Calculated properties

crystal	symmetry	theory	calculated minimum direct energy gap [eV]
K2CoH5	P4/mmm	HSE06	3.26
RbLaO₂	R3̄m	HSE06	4.86